r2SCAN predicts that Sr2CaCu2 [P4/mbm] has a Sr-site V_zz of 3.17 ×10²¹ V/m², an asymmetry parameter η of the Sr EFG tensor of 0.89, an absolute value of eQV_zz/h at the strontium nucleus of 23.4 MHz, a highest Sr NQR frequency of 3.64 MHz, a Ca-site V_zz of 0.78 ×10²¹ V/m² and an asymmetry parameter η of the Ca EFG tensor of 0.00.
r2SCAN gives the Cr-Ni-Pd compound Cr2NiPd9 [#123] an average partial charge on chromium by Bader partitioning of 1.03 e, an average partial charge on nickel by Bader partitioning of 0.37 e and an average partial charge on palladium by Bader partitioning of -0.27 e.
r²SCAN+rVV10 gives C6H6Cl2KNO3S [#14] a shear modulus μ of 7.5 GPa, a tensile modulus of 19.4 GPa, a Poisson ratio (ν) of 0.30, a ρ of 1.91 g/cm³, a bulk modulus (K) of 15.6 GPa and a universal anisotropic index of 1.2.
PBEsol gives the (012) face of Co-Rh compound Co2Rh [#62] a surface energy per unit area of 2.77 J m⁻².
r2SCAN predicts that the cobalt silicide CoSi [#14] (ISPIN = 1) has an average volume per atom of 10.5 Å³/atom.
r2SCAN predicts that AlSiAs3 [#62] has an Al-site V_zz of -2.19 ×10²¹ V/m², an asymmetry parameter η of the Al EFG tensor of 0.34, an absolute value of eQV_zz/h at the aluminum nucleus of 7.75 MHz, a highest Al NQR frequency of 2.27 MHz, a Si-site V_zz of -0.45 ×10²¹ V/m² and an asymmetry parameter η of the Si EFG tensor of 0.32.
r2SCAN predicts that Cs2Ca2P6O18·2H2O [P21/c] has a bulk modulus divided by modulus of rigidity of 2.06, a P-wave velocity V_P of 4.29 km/s, a shear sound velocity of 2.33 km/s, an average acoustic velocity of 2.60 km/s, a Debye temperature of 317 K and a minimum lattice thermal conductivity κ_min of 0.84 W m-1 K-1.
r²SCAN shifted to the HSE06 gap predicts that Ba2PdH2S10O34 [P-1] has a zero-frequency electronic refractive index of 1.61, a clamped-ion dielectric permittivity ε(∞) of 2.58, a n(589 nm) of 1.62, a zero-frequency electronic birefringence Δn(0) of 0.042, a Δn at 589 nm of 0.048 and an Abbe coefficient of 58.
r²SCAN+rVV10 predicts that Ag2MnSnTe4 [I-42m] has a θ_CW of -73 K.
r2SCAN gives the Al-Pb compound Al6Pb5 [#167] an average volume per atom of 27.0 Å³/atom.
r2SCAN gives CsBrF4 [#71] a wavenumber of the most intense Raman band of 509 cm⁻¹, a percent area of the most intense Raman band of 27, a scattering efficiency per unit path length and solid angle of the strongest Raman peak of 180 ×10⁻⁹ per cm per sr, a Raman efficiency (total) of 660 ×10⁻⁹ per cm per sr and a mean ε_∞ of 2.45.
r2SCAN gives YBiO2S [#11] an effective mass of electrons of 0.77 m_0.
r²SCAN+rVV10 with HSE06 band edges predicts that CaF2(111) with a Nb(110) overlayer has an n-type Schottky barrier height of 2.81 eV.
r2SCAN predicts that CeYO2S [#156] has a site-projected magnetic moment of Ce of 0.90 μ_B.
r2SCAN predicts that the sodium indium gallium fluoride NaIn2GaF6 [#225] has an energy separation between the two highest valence bands of 0.04 eV.
r2SCAN gives the (101) face of CuAlTeS [#24] (top layer Cu, then S, from the bulk band edges) a surface ionization potential of 5.16 eV.